Simulation summary

## rhombohedral AgSn2Sb (silver tin antimonide) (No. 166)
r2SCAN+rVV10 results
calculated band gap: 0.00 eV

## Cu2AsCl6 (C2/c)
r2SCAN+U+rVV10 results
plasma frequency: 0.50 eV
rms Fermi velocity: 0.84 ×10⁵ m/s
resistivity times mean free path: 177 ×10⁻¹⁶ Ω m²
lowest plasma frequency: 0.18 eV
highest plasma frequency: 0.77 eV
resistivity times mean free path along best axis: 76.1 ×10⁻¹⁶ Ω m²

## trigonal Ra6PdTe3 (radium palladium telluride) (No. 164)
r2SCAN+rVV10 results
net moment: 0.00 μB per atom

## α-AlCl4Cu
r2SCAN meta-GGA results
net moment: 0.00 μB per atom

## AgSe2 (Pnnm)
r2SCAN with the coupling to phonons results
Sommerfeld coefficient γ in r2SCAN, with any correction for spin-orbit coupling: 4.90 mJ/(mol K²)

## monoclinic Ti2Pt3 intermetallic (No. 12)
r2SCAN meta-GGA results
lowest optical phonon at the zone centre (negative if imaginary): 93.94 cm⁻¹

## CaRhSi4 (C2/m)
r2SCAN meta-GGA results
permittivity at 633 nm (ε1): 3.5
permittivity at 633 nm (ε2): 24

## Mg5Ag6Ga (Immm)
GGA-PBEsol results
energy of formation: -0.22 eV per atom

## monoclinic Y2Ti3B2 (yttrium titanium boride) (No. 8)
r2SCAN meta-GGA results
calculated band gap: 0.00 eV

## orthorhombic EuBi2S4 (europium bismuth sulfide) (No. 62)
HSE06 hybrid DFT results
calculated band gap: 1.18 eV

## rhombohedral Ni2O12S3 (No. 148)
r2SCAN+U results
energy above hull: 79 meV/atom
density: 3.23 g/cm³

## Al (110) contact to MoTe2 monolayer
r2SCAN+rVV10 results
unrelaxed work of separation: 0.575 J/m²
spacing: 2.81 Å
work function of the contact: 4.01 eV

## tetragonal MgV2O4 (magnesium vanadium oxide) (No. 88)
r2SCAN+U results
vibrational free energy (50 K): 74 meV/atom
vibrational free energy (100 K): 73 meV/atom
vibrational free energy (200 K): 68 meV/atom
vibrational free energy (298 K): 56 meV/atom
vibrational free energy (600 K): -15 meV/atom
vibrational free energy (1000 K): -164 meV/atom

## RaCe2CoS5 (I4/mcm)
r2SCAN meta-GGA results
calculated band gap: 0.30 eV

## cubic CaAgZnAl intermetallic (No. 216)
r2SCAN meta-GGA results
volume: 19.1 Å³ per atom

## orthorhombic MgTa2O6 (magnesium tantalum oxide) (No. 60), Ta-on-Mg antisite
r2SCAN with HSE06 band edges results
remark: further charges may be stable
unpaired electrons (charge +3): 0.00
unpaired electrons (charge +2): 1
unpaired electrons (charge +1): 2
unpaired electrons (charge -3): 2